compound & space group & method & result \\
\hline
S1 Sc2 & R-3m & r²SCAN & unit cell volume (hexagonal axes) 185.3 Å³; number of formula units Z 3 \\
Cu2 Li1 Se4 V1 & P-42m & r²SCAN & cell volume (Z = 1) 178.7 Å³ \\
In1 Zn1 Zr6 & P4/mmm & r²SCAN & volume of the conventional unit cell 171.0 Å³; number of atoms in the cell 8 \\
Sn3SSeTe & Imm2 & GGA-PBE & cell volume V (Z = 2) 345.1 Å³; volume per atom 28.75 Å³ \\
Ba2ZnS3 & Pnma & PET-OMat-S+D3(BJ) (machine-learned potential) & unit cell volume (Z = 4) 634.2 Å³ \\
O6 Sr2 Ti1 Zr1 & I4/m & PBE+U & volume of the unit cell 264.1 Å³; number of formula units Z 2 \\
LiHfRhPb & F-43m & BLYP & volume of the unit cell (16 atoms) 292.9 Å³ \\
S4 Se2 Sn1 Ta2 & P3m1 & rev-vdW-DF2 & unit cell volume (9 atoms) 193.7 Å³; volume per atom 21.53 Å³ \\
As1 Cu1 Mg1 & Pnma & r²SCAN & volume of the unit cell 389.0 Å³; number of atoms in the cell 24 \\
Hf1 O3 Sr1 & R-3 & vdW-DF2 & unit-cell volume (hexagonal axes, Z = 6) 473.8 Å³; volume per atom 15.79 Å³ \\
Ce1 Li1 P2 Rh2 & P-3m1 & r²SCAN & unit-cell volume 94.14 Å³; number of atoms in the cell 6 \\
Nb3Au & Pm-3n & r²SCAN & unit-cell volume (8 atoms) 141.9 Å³ \\
Ge1 Si2 W6 & P-62m & r²SCAN & cell volume V 133.7 Å³; number of atoms in the cell 9 \\
Cu1 Ga1 Se2 & P4/mmm & r²SCAN & unit cell volume 73.07 Å³; number of atoms in the cell 4 \\
Au2 Bi1 In1 & Pmma & PET-OMat-S (machine-learned potential) & unit cell volume (8 atoms) 200.8 Å³; volume per atom 25.10 Å³ \\
Ag2 F12 Hg1 & R-3 & GGA-PBE & volume of the unit cell (hexagonal axes, Z = 3) 769.9 Å³ \\
Cd5HgSe6 & Cm & GGA-PBEsol & cell volume 681.2 Å³; number of formula units Z 2 \\
Ca9 La2 O9 & I4/mmm & r²SCAN & unit cell volume 640.0 Å³; number of atoms in the cell 40; volume per atom 16.00 Å³ \\
As4 Li9 Na3 & Pm-3m & r²SCAN & cell volume (16 atoms) 253.4 Å³ \\
Ag1 Pd5 Te1 & P4/mmm & HISS & conventional cell volume 119.7 Å³; number of formula units Z 1; volume per atom 17.10 Å³ \\
C2 Hf3 N4 Nb3 & Cm & PET-OMat-S (machine-learned potential) & unit cell volume (24 atoms) 277.5 Å³ \\
Ca1 Sc1 Zn4 & Pmmm & PET-MAD-S 1.6 (machine-learned potential) & conventional cell volume 112.3 Å³; number of formula units Z 1 \\
Ag3 O4 V1 & C2/c & GGA-PBEsol & unit cell volume 448.3 Å³; number of atoms in the cell 32 \\
N1 S1 Ta2 & Amm2 & GGA-PBEsol & cell volume (24 atoms) 330.2 Å³ \\